According to r2SCAN+rVV10, TcC3O3Cl [I-43m, no. 217] has an electric field gradient V_zz at Tc of -0.77 ×10²¹ V/m², an EFG asymmetry (Tc) of 0.00, a magnitude of C_Q(Tc) of 2.41 MHz, a highest zero-field quadrupole resonance frequency of the Tc nuclei of 0.402 MHz, an electric field gradient V_zz at C of -6.21 ×10²¹ V/m² and an EFG asymmetry (C) of 0.02.

At the HSE06+D3 level, C12H6N2O2S [P21/c, no. 14] (at 6 GPa) shows a m_e* of 2.58 m_0.